crystal  symmetry  case  theory  remark  cleavage energy [J/m2]
monoclinic Mo4S5Se2Te  Pm, no. 6  2D form, 2 layers  rVV10  -  0.5
tetragonal NbF4  I4/mmm, no. 139  2D form, 2 layers  rVV10  -  0.4
triclinic Re2SSe3  P-1, no. 2  2D form, 3 layers  r2SCAN+D3(BJ)  -  0.4
orthorhombic SnMgO2  Pmm2, no. 25  2D form, 1 layer  SCAN+rVV10  -  0.3
rhombohedral Cu2TeCl6  R-3, no. 148  2D form, 2 layers  rev-vdW-DF2  -  0.2
monoclinic TeO3  C2/m, no. 12  2D form, 2 layers  rVV10  -  0.3
rhombohedral Hf3S3Se2Te  R3, no. 146  2D form, 2 layers  rVV10  -  0.4
monoclinic NbZrTe4  C2/m, no. 12  2D form, 1 layer  rVV10  -  0.5
o-SiP2  Pnma, no. 62  2D form, 1 layer  rVV10  -  0.4
monoclinic B2S2O9  C2, no. 5  2D form, 3 layers  HSE06+D3  -  0.2
SbSeO  C2  sheet, 3 layers  MACE-MPA-0+D3(BJ) (machine-learned potential)  doubtful  0.6
trigonal MnS2O6F2  P-3, no. 147  2D form, 3 layers  rVV10  -  0.2
In2S3  Cm  sheet, 1 layer  rVV10  -  0.4